Computed values

Within G0W0 with spin-orbit coupling, monoclinic AuGeAs [No. 5] is found to have a calculated E_gap of 0.49 eV.
A Cl_O-Hf_Zr pair in monoclinic zirconia was studied in DFT (r2SCAN) (remark: Cl_O–Hf_Zr(+3) has rearranged away from the named sites; the host may rearrange around Cl_O–Hf_Zr(+3)), where its metastable (3+/2+) level relative to the valence band maximum equals -0.15 eV.
AsPTeSe glass (atomic ratio As:P:Te:Se = 18:9:21:52) was studied in r2SCAN+rVV10 (remark: a learned potential made the glass), where its harmonic cV at 100 K equals 0.211 J g⁻¹ K⁻¹, its harmonic cV at 150 K equals 0.247 J g⁻¹ K⁻¹, its harmonic cV at 200 K equals 0.265 J g⁻¹ K⁻¹, its harmonic cV at 250 K equals 0.275 J g⁻¹ K⁻¹, its harmonic cV at room temperature equals 0.281 J g⁻¹ K⁻¹ and its harmonic cV at 400 K equals 0.287 J g⁻¹ K⁻¹.
Within DFT (r2SCAN), an isolated Pd impurity in orthorhombic Sr₃Al₂Ge₂ [No. 71] (remark: it replaces Al; with a chemical potential of -0.41 eV for the replaced atom) is found to have a solution energy relative to the elemental solute of -0.76 eV.